According to DFT (r2SCAN), SmAuIn in P-62m, #189 (remark: 4f levels left out) has a distance to the convex hull of 0.0 meV/atom, a N(EF) of 0.41 per eV per atom, a bare Sommerfeld coefficient of 2.88 mJ/(mol K²), a crystal density of 10.83 g/cc and a formation energy per atom including spin-orbit coupling of -0.873 eV atom⁻¹.
At the PET-MAD, harmonic, on a structure that the potential relaxed and DFT didn't level, AgTiNbO5 in C2/m, #12 shows an ω_upper/ω_lower of the lowest phonon gap (MLIP, 1 if none) of 1.01, a zero-point energy from a machine-learned potential of 62.9 meV/atom and a S_vib (298 K, MLIP) of 180.0 J/(mol K).